Formula & Symmetry & System & Method & Remark & Lattice thermal conductivity (a) [W/(m K)] & Lattice thermal conductivity (b) [W/(m K)] & Lattice thermal conductivity (c) [W/(m K)] \\
\hline
N2 Sn1 Sr2 & Cmce & 600 K & r2SCAN & metallic, and in good metals electrons carry most of the heat; the lattice part leaves out scattering by electrons, so may be too high & 2.2 & 1.9 & 1.5 \\
Bi2 Nb2 O9 Pb1 & Cmc2₁ & 300 K & r2SCAN & - & 1.0 & 1.4 & 1.5 \\